DFT results

When the (001) face of Sn3AgCs [#107] is calculated with the study of adsorption in HSE06 (starting from r2SCAN+rVV10's structures), the HSE06 ΔE_ads(H) is 0.09 eV.